r2SCAN predicts that Nb4RhPt3 (space group P4/mmm, #123) has a volume of the conventional unit cell (8 atoms) of 128.2 Å³ and a volume per atom of 16.02 Å³.
PBE gives diindium trisulfide (space group R-3c, #167) a volume of the conventional unit cell (hexagonal axes) of 691.9 Å³ and a number of formula units Z of 6.
PBE gives copper cobalt tin selenide (space group C2, #5) a volume of the conventional unit cell of 370.8 Å³ and a number of atoms in the cell of 16.
r2SCAN predicts that Pt3In7 (space group Im-3m, #229) has a volume of the conventional unit cell (40 atoms) of 859.2 Å³.
r²SCAN+U gives Ni2FeO3 (space group C2/c) a volume of the conventional unit cell (24 atoms) of 229.2 Å³.
MACE-MPA-0 (machine-learned potential) predicts that Nb4Co4Ga2BiSb (space group I-4, #82) has a volume of the conventional unit cell of 408.2 Å³ and a number of formula units Z of 2.
r2SCAN gives Hf2Zr2Mn6InGa (space group R-3m, #166) a volume of the conventional unit cell (hexagonal axes, 36 atoms) of 624.2 Å³ and a volume per atom of 17.34 Å³.
r2SCAN predicts that Ba2GaTaO6 (space group Fm-3m, #225) has a volume of the conventional unit cell (Z = 4) of 524.0 Å³.
PBE gives NiPdS2 (space group Pmmm) a volume of the conventional unit cell (Z = 1) of 70.40 Å³.
r²SCAN+U gives Ac2NiO4 (space group I4/mmm, #139) a volume of the conventional unit cell (14 atoms) of 204.3 Å³.
rev-vdW-DF2 gives TlAuTe (space group Pmma, #51) a volume of the conventional unit cell (Z = 2) of 184.6 Å³.
r2SCAN predicts that Ti5CrIn2 (space group I4/mcm, #140) has a volume of the conventional unit cell of 576.0 Å³ and a number of formula units Z of 4.
r2SCAN predicts that Li2TcCl6 (space group P-31c, #163) has a volume of the conventional unit cell of 382.5 Å³ and a number of atoms in the cell of 18.
PET-MAD-S 1.6 (machine-learned potential) gives RaZnPF (space group P4/nmm, #129) a volume of the conventional unit cell (Z = 2) of 179.0 Å³.
HSE06 predicts that MgHg2Zn3Se6 (space group P3m1, #156) has a volume of the conventional unit cell of 309.0 Å³, a number of atoms in the cell of 12 and a volume per atom of 25.75 Å³.
r2SCAN gives Ra2FeCu3As4 (space group P4_2/mcm, #132) a volume of the conventional unit cell of 444.0 Å³ and a number of formula units Z of 2.